Simulation summary

Q: What does r2SCAN meta-GGA give for Mg5Ag (P4/mmm)?
A: The lightness in the CIE L*a*b* color space is 95, the CIE a* is -1, the b* coordinate in CIELAB colour space is -1 and the CIELAB chroma C* is 1.

Q: What does r2SCAN meta-GGA give for Mg2NbRh2 (Cmmm)?
A: The lightness in the CIE L*a*b* color space is 81, the CIE a* is 4, the b* coordinate in CIELAB colour space is 0.00 and the CIELAB chroma C* is 4.